| Crystal | Symmetry | Theory | Unit cell volume (8 atoms) [Å³] |
|---|---|---|---|
| monoclinic W2V2CN3 | Pm | DFT (PBEsol) | 74.88 |